We ran r²SCAN with HSE06 band edges on Sn on Ga's site in BaGa2Si2O8 (C2/c) (site 8f at 0.08 0.12 0.53) (remark: further charges may be stable) and found that its zero-phonon line (ZPL) for hole capture at q = -1 is 4.15 eV, its lattice reorganization energy λ (h⁺ capture, initial q = -1) is 1.47 eV, its average vibrational quantum for hole capture by a center of charge -1 is 57 meV, its classical nonradiative hole-trapping barrier (defect charge -1 before capture) is 1.21 eV, its PL band maximum ħω_max for radiative capture of a VBM hole in charge state -1 is 2.68 eV and its emission FWHM at room temperature for hole capture in charge state -1 is 0.76 eV.

When Ba2Si3O8 (P21/c) is calculated with r²SCAN, the energy above the convex hull is 0.0 meV/atom, the E_coh is 6.34 eV per atom and the mass density is 3.95 g/cm³. Experimentally, Ba2Si3O8 (P21/c) has a density of 3.93 g/cm³.

When Zr6CN2 (P-31m) is calculated with r²SCAN, the ε1 at 633 nm is 2.7 and the absorptive part ε2 of the complex permittivity for 633 nm light is 16.

When Mn3ZrS5 (Pmmm) is calculated with r²SCAN+rVV10, the mass density is 3.87 g/cm³, the decomposition energy (negative if stable) is 229 meV/atom, the E_coh is 4.63 eV per atom and the density of states at the Fermi level is 0.18 per eV per atom.

When antisite barium on the zinc sublattice in Ba3ZnON2 (P4/mmm) is calculated with r²SCAN with HSE06 band edges, the no. of unpaired e⁻ (charge +1) is 1 and the no. of unpaired e⁻ (charge 0) is 0.00.

We ran r²SCAN+rVV10 on Na4LiBi5 (P4/mmm) and found that its mean Bader basin volume V_Bader of Na is 10.2 Å^3, its mean Bader basin volume V_Bader of Li is 4.2 Å^3 and its mean Bader basin volume V_Bader of Bi is 44.8 Å^3.

When K3CaCe2O6 (C2/m) is calculated with r²SCAN+U, the E_form is -2.9 eV per atom.

When YScNi4Ga2 (P-6m2) is calculated with PBEsol, the electrical resistivity at 300 K is 19 μΩ cm.

We ran r²SCAN+rVV10 on Al3SbTe3 (Cm) and found that its mass density is 4.52 g/cm³, its decomposition energy (negative if stable) is 31 meV/atom and its E_coh is 3.48 eV per atom.

We ran r²SCAN on TmAl3C3 (P63/mmc) and found that its average energy of the polar longitudinal-optic modes is 46 meV.

When Cu3In2GaSe6 (C2) is calculated with r²SCAN, the mean net atomic charge of Cu from Bader analysis is 0.42 e, the mean net atomic charge of In from Bader analysis is 1.11 e, the mean net atomic charge of Ga from Bader analysis is 1.05 e and the mean net atomic charge of Se from Bader analysis is -0.75 e.

When Na5MnZr2F15 (Cmcm) is calculated with r²SCAN+U, the mean net atomic charge of Na from Bader analysis is 0.92 e, the mean net atomic charge of Mn from Bader analysis is 1.66 e, the mean net atomic charge of Zr from Bader analysis is 2.87 e and the mean net atomic charge of F from Bader analysis is -0.80 e.

When Cs5AuBr4 (I4/mmm) is calculated with r²SCAN+rVV10, the largest phonon frequency in the Brillouin zone is 109 cm⁻¹, the highest zone-centre LO frequency is 109 cm⁻¹, the ⟨ωph⟩ is 58 cm⁻¹, the Debye temperature from the mean phonon frequency is 112 K, the maximum phonon gap width Δω_max is 0 cm⁻¹ and the ZPE is 10.9 meV/atom.

When KOsF6 (R-3) is calculated with r²SCAN, the AFM ordering temperature (TN) is 3.2 K, the magnetic transition temperature (MFA) is 4.4 K, the Curie–Weiss θ is -4.3 K, the magnon bandwidth is 0.79 meV and the maximum magnon velocity v_max is 0.35 km/s.

When Cs2LiYI6 (Fm-3m) (uniaxial strain ∥ [110]: +2%) is calculated with TASK (remark: doubtful), the electron effective mass is 1.26 m_0.

When Hf2ZnIn (P4/mmm) is calculated with r²SCAN, the principal component of the electric field gradient at the hafnium site is 14.5 ×10²¹ V/m², the (Vxx − Vyy)/Vzz at the Hf site is 0.05, the size of the Hf NMR quadrupolar coupling CQ is 1180 MHz, the highest-frequency Hf NQR line is 253 MHz, the principal component of the electric field gradient at the zinc site is -5.13 ×10²¹ V/m² and the (Vxx − Vyy)/Vzz at the Zn site is 0.00.

When RbLaUS4 (Imma) is calculated with HSE06, the calculated electronic band gap is 2.5 eV.

We ran r²SCAN on TaRu2Pd (P4/mmm) and found that its modulus of rigidity (G) is 149 GPa, its elastic modulus is 380 GPa, its Poisson's ratio ν is 0.27, its mass density is 13.9 g/cm³, its B is 279 GPa and its universal elastic anisotropy index is 0.66.

When electron carriers in Ba2InAsS5 (Cmc21) is calculated with r²SCAN + spin-orbit coupling, the Seebeck coefficient at 600 K and a carrier concentration of 1e+18 cm⁻³ is -645 μV K⁻¹, the Seebeck coefficient at 600 K and a carrier concentration of 1e+19 cm⁻³ is -446 μV K⁻¹, the Seebeck coefficient at 600 K and a carrier concentration of 1e+20 cm⁻³ is -250 μV K⁻¹ and the Seebeck coefficient at 600 K and a carrier concentration of 1e+21 cm⁻³ is -60 μV K⁻¹.

When ThCr2Si2-type SrPd2Sb2 (I4/mmm) is calculated with r²SCAN, the Pd–Sb nearest-neighbor distance is 2.67 Å and the Sr–Sb nearest-neighbor distance is 3.60 Å.

We ran r²SCAN on NbZn3Ga3 (R-3m) and found that its modulus of rigidity (G) is 65.6 GPa, its elastic modulus is 163 GPa, its Poisson's ratio ν is 0.24, its mass density is 7.07 g/cm³, its B is 105 GPa and its universal elastic anisotropy index is 0.43.

We ran PBEsol on LiAlSiSe4 (I-4) (remark: doubtful) and found that its direction-averaged hole mass mh (harmonic mean) is 0.605 m_0.

We ran r²SCAN on Sc3SiS2 (Immm) and found that its modulus of rigidity (G) is 65.8 GPa, its elastic modulus is 160 GPa, its Poisson's ratio ν is 0.22, its mass density is 3.36 g/cm³, its B is 94.0 GPa and its universal elastic anisotropy index is 0.39.

We ran r²SCAN+rVV10 on Nb2PdTe6 (C2/m) and found that its principal component of the electric field gradient at the palladium site is -2.77 ×10²¹ V/m², its (Vxx − Vyy)/Vzz at the Pd site is 0.49, its size of the Pd NMR quadrupolar coupling CQ is 44.1 MHz, its highest-frequency Pd NQR line is 12.7 MHz, its principal component of the electric field gradient at the niobium site is 3.74 ×10²¹ V/m² and its (Vxx − Vyy)/Vzz at the Nb site is 0.26.

When LiSrInO3 (P21/m) is calculated with r²SCAN, the Li–O nearest-neighbor distance is 1.87 Å, the In–O nearest-neighbor distance is 2.15 Å and the Sr–O nearest-neighbor distance is 2.55 Å.

When CaTiIr (P4/nmm) is calculated with r²SCAN, the ε1 at 633 nm is -0.99 and the absorptive part ε2 of the complex permittivity for 633 nm light is 13.

We ran r²SCAN+rVV10 on CaF2-type NiSi2(110) with a bixbyite Lu2O3(110) overlayer (remark: an idealized interface; this method failed its lab check) and found that its inverse areal capacitance of the interface with ions free to relax is 1.4 m²/F and its relaxed-ion equivalent oxide thickness change ΔEOT is 0.5 Å.

We ran r²SCAN on Pt2ZrO6 (P-31m) and found that its energy above the convex hull is 68 meV/atom, its E_coh is 5.38 eV per atom, its mass density is 9.26 g/cm³ and its energy of formation including the spin-orbit interaction is -1.618 eV per atom.

When Pd8CuGe2 (Immm) is calculated with r²SCAN, the magnetic moment per atom is 0.0 Bohr magnetons per atom.

When C10H8N2O7P2Sn3 (P-1) is calculated with r²SCAN+rVV10, the energy separation between the two highest valence bands is 0.21 eV.

We ran WC on fluorite-type SrCl2 (Fm-3m) (+1.2% equibiaxial strain in (111)) and found that its calculated electronic band gap is 5.2 eV. In the lab, unstrained SrCl2 (Fm-3m) shows a band gap of 7.5 eV.

When bromine replacing arsenic in chalcopyrite ZnSiAs2 (I-42d) (1/16 substitution) is calculated with HSE06, the calculated largest energy gap near the Fermi level is 0.930 eV and the calculated HOMO-LUMO gap is 0.930 eV. Experimentally, undoped ZnSiAs2 (chalcopyrite, I-42d) has a band gap of 1.7 eV (300 K, direct).